| Crystal | Space group | Method | Cell volume per atom [Å³/atom] |
|---|---|---|---|
| ErPtGe | Pnma | PBE | 19.3 |